First-principles data

According to r2SCAN with HSE06 band edges, an Er_Si center in silicon (Si) has a luminescence band width at room temperature for capture of a hole by the defect with charge -1 of 0.27 eV.
According to PET-OMat-S (machine-learned potential), BaAuAgGe2 [I-4m2, No. 119] has a frequency of the lowest Γ-point optical mode (negative values denote imaginary frequencies) of 32.32 cm⁻¹.
According to DFT (PBEsol), VRu2Ga [Fm-3m, No. 225] (remark: without LO-TO splitting) has a top zone-centre optical mode of 250 cm⁻¹.
At the r2SCAN+rVV10 level, BaIn2As2 [R-3m, No. 166] shows an E_form of -0.80 eV atom⁻¹.
At the rev-vdW-DF2 level, BaN [C2/m] shows a volume per atom of 29.5 Å³/atom.
At the DFT-LDA level, BaSrO8 [P2/m, No. 10] (2:2 superlattice) (remark: doubtful: it includes the strain energy of another functional's geometry) shows an E_form of -1.41 eV atom⁻¹.
At the r2SCAN with HSE06 band edges level, a N_O center in lanthanum oxyorthosilicate (La2SiO5) [C2/c, No. 15] (8f site at (0.2, 0.44, 0.43), most favorable growth conditions for the defect) shows a defect formation energy at the valence band maximum (q = 0) of 2.28 eV and a defect formation energy at the valence band maximum (q = -1) of 4.46 eV.
At the r2SCAN+rVV10 shifted to the HSE06 gap level, BaLaBr5 [C2/c] shows a static refractive index n(0) of 1.97, a high-frequency relative permittivity of 3.87, a refractive index at 589 nm of 2.01, a long-wavelength birefringence of 0.051, a double refraction for 589 nm light of 0.055 and an Abbe number V_d of 28.
According to r2SCAN with spin–orbit coupling, electrons in the conduction band of RbZn2(BO3)Cl2 [R32, No. 155] has a peak thermoelectric power factor per relaxation time at room temperature of 2.9 ×10¹⁰ W/(m K² s), a peak thermoelectric power factor per relaxation time at 600 K of 7.9 ×10¹⁰ W/(m K² s) and a peak thermoelectric power factor per relaxation time at 900 K of 14 ×10¹⁰ W/(m K² s).
According to r2SCAN with spin–orbit coupling, Sr2SnSe3 [Immm] has an undoped thermopower at 900 K with ∇T along a of -431 μV/K, an undoped thermopower at 900 K with ∇T along b of -310 μV/K and an intrinsic Seebeck coefficient along the c axis at 900 K of 388 μV/K.
At the rVV10 level, Sn4S3SeTe4 [P3m1, No. 156] shows an a of 4.003 angstrom, a c-axis lattice parameter of 24.62 angstrom, a density ρ of 5.640 g/cm3 and a mean nearest-neighbour distance of 2.828 angstrom.
According to HSE06+D3, BiGa2S4 [P4/nnc] has a total magnetic moment per atom of 0.00 μB per atom.
At the r2SCAN meta-GGA level, V6MnRu [Amm2, No. 38] shows a nearest-neighbour bond length d(V–Mn) of 2.52 angstrom, a d_NN(V–V) of 2.52 angstrom and a nearest-neighbour bond length d(V–Ru) of 2.54 angstrom.
According to r2SCAN+U, Mn2TaMoO6 [R3, No. 146] has a shear modulus of elasticity of 50 GPa and a tensile modulus of 137 GPa.
At the r2SCAN meta-GGA level, ScAl2C6 [P6/mmm, No. 191] (in the unit cell of ScAl2B6) shows a density of electronic states g(E) within roughly 0.2 eV on either side of the Fermi level of 0.351 states/eV per atom.
At the r2SCAN with spin–orbit coupling level, valence-band holes in Hf3SnO8 [P2, No. 3] shows a Seebeck coefficient at room temperature and a carrier concentration of 1e+18 cm⁻³ of 734 μV/K, a Seebeck coefficient at room temperature and a carrier concentration of 1e+19 cm⁻³ of 536 μV/K, a Seebeck coefficient at room temperature and a carrier concentration of 1e+20 cm⁻³ of 340 μV/K and a Seebeck coefficient at room temperature and a carrier concentration of 1e+21 cm⁻³ of 161 μV/K.
According to AM05, trichromium silicide (Cr3Si) [Pm-3n, No. 223] (under biaxial strain of +3% in the (001) plane, other dimensions fixed) has a density of electronic states g(E) within roughly 0.2 eV on either side of the Fermi level of 0.736 states/eV per atom, a strain energy per atom of 37.23 meV per atom and an average in-plane normal stress (+ tensile, − compressive) of 17.05 GPa.
According to r2SCAN meta-GGA, a (021) slab of NaZr3N4 [Cmmm, No. 65] (remark: on (021), N next to Zr, H to N, Na and Zr) has a r2SCAN NH3* dissociation barrier of 0.44 eV and a r2SCAN saddle-point energy for NH3 dissociation of -0.33 eV.
At the r2SCAN meta-GGA level, ZnAl2 [P-3m1, No. 164] (remark: metallic, and in good metals electrons carry most of the heat) shows a bulk-to-shear modulus ratio of 3.03, a longitudinal wave speed c_L of 5.54 km s⁻¹, a transverse sound velocity of 2.65 km s⁻¹, an average speed of sound of 2.98 km s⁻¹, a Θ_D of 356 K and a κ_L,min of 0.97 W/mK.
At the PET-OMat-S+D3(BJ) (machine-learned potential) level, ceria (cerium(IV) oxide) [Fm-3m, No. 225] (-1.5% uniaxial deformation along [001]) shows an average lattice thermal conductivity at room temperature of 15.88 W/mK, a κ_L perpendicular to c at room temperature of 15.09 W/mK, a c-axis lattice thermal conductivity at room temperature of 17.46 W/mK and a directionally averaged lattice thermal conductivity at room temperature without isotope scattering of 15.91 W/mK. As measured, unstrained CeO2 (Fm-3m) has a thermal conductivity of 11.5 W/(m K) (ceramic, 310.9 K, bulk density 6.20 g/cm3).
At the r2SCAN meta-GGA level, Pd8In2Bi [C2/m] shows a CIELAB lightness of 80, an a* coordinate in CIELAB color space of 1, a color parameter b* of 4 and a CIELAB chroma C* of 4.
At the r2SCAN+rVV10 level, Ba6Au2AsI3 [C2/m] shows a hull distance of 43 meV per atom, a cohesive energy E_c of 3.71 eV atom⁻¹, a density ρ of 5.63 g/cm3 and a formation energy with SOC of -1.343 eV atom⁻¹.
According to r2SCAN meta-GGA, MnFe4 [I4/m, No. 87] has a volume per atom of 12.4 Å³/atom.
According to r2SCAN meta-GGA, La4Pt3Cu [Pm, No. 6] has a 5d orbital population per La atom (occupied states) of 2.1, an occupied La 5d band center relative to the Fermi level of -2.43 eV, a 4f orbital population per La atom (occupied states) of 0.2, an occupied La 4f band center relative to the Fermi level of -2.42 eV, a 5d orbital population per Pt atom (occupied states) of 8.9 and an occupied Pt 5d band center relative to the Fermi level of -3.44 eV.
At the HSE12 level, a (100) slab of Mo3CoNi2Si3 [Imm2, No. 44] (thickness t = 5.5 Å) shows a workfunction of 4.66 eV.
At the r2SCAN+rVV10 with HSE06 band edges level, an In_i center in copper indium telluride (CuInTe2) [I-42d, No. 122] (at the allowed chemical potentials that minimize its formation energy) shows a formation energy with the Fermi level at midgap of 2.71 eV.
According to r2SCAN with HSE06 band edges, a Vac_O center in MgBeO2 [Pna21, No. 33] (4a site (0.11, 0.15, 0.43), most favorable growth conditions for the defect) (remark: further charges may be stable) has a formation energy with the Fermi level at midgap of 0.45 eV.
According to r2SCAN meta-GGA, CsSc5S8 [C2/m] (at 600 K) has a κ_L along a of 1.1 W/mK, a lattice thermal conductivity κ_l in the b direction of 2.4 W/mK and a lattice thermal conductivity κ_l in the c direction of 0.92 W/mK.
According to r2SCAN meta-GGA, calcium indate (CaIn2O4) [Pnma, No. 62] has an average Bader volume of Ca of 11.6 Å³, an average Bader volume of In of 11.6 Å³ and an average Bader volume of O of 13.3 Å³.
At the r2SCAN with HSE06 band edges level, orthorhombic lutetium molybdate shows a p-type pinning level above the valence band edge of 1.71 eV.
At the r2SCAN+rVV10 level, a film of AlGaAs2 (100) [zincblende (110)] on Cu2WS4 (001), fit 2 shows a work of separation per unit area of 0.363 J/m², a shortest interatomic distance across the interface of 2.37 angstrom and an interface dipole Δ of 0.473 eV.
According to r2SCAN meta-GGA, the (331) surface of TiRhBi [F-43m] (remark: may be polar) has a specific surface energy of 1.45 J/m².